* MgCuAs in No. 129: r2SCAN vibrational free energy at 50 K 28 meV per atom, vibrational free energy at 100 K 24 meV per atom, vibrational free energy at 200 K 4 meV per atom, vibrational free energy at 298 K -28 meV per atom, vibrational free energy at 600 K -168 meV per atom, vibrational free energy at 1000 K -413 meV per atom